First-principles data

When rhombohedral Ag3 C6 N6 Y1 (R-3m) is calculated with r²SCAN, the electronic dielectric constant is 2.33, the frequency of the softest optical mode at the Brillouin-zone center is 23 cm⁻¹ and the highest Γ-point phonon frequency including LO–TO splitting is 2223 cm⁻¹.
When orthorhombic B1 F4 Ga1 (Pbcn) is calculated with G0W0@r2SCAN, before the exciton, the calculated fundamental gap from G0W0 without electron–hole interaction is 8.58 eV.
We ran HSE on chalcopyrite silver aluminum selenide (I-42d) and found that its formation energy from the elements is -0.77 eV/atom.
When tetragonal Al1 Ga2 Sb3 (I-4m2) is calculated with GGA-PBEsol, the effective mass of electrons is 0.03 m_0.
When AgCuAl (F-43m) is calculated with LDA, the lowest ω_opt(Γ) (< 0 if imaginary) is 180.4 cm⁻¹.
When CuGaSe2, doped with 10^19 cm⁻³ Mg, grown at 850 °C with anion share 1 and copper share 1 is calculated with VASP (PBEsol with hybrid band edges), the log10 of the hole concentration in cm⁻³ is 18.37 and the log10 of the compensating charge density in cm⁻³ is 20.37.
We ran r²SCAN on NaCl-type dysprosium monosulfide and found that its mean atomic volume is 20.8 Å³/atom.
When monoclinic Ge8 Rh3 Ru3 (C2) is calculated with GGA-PBEsol, the mean atomic volume is 15.5 Å³/atom.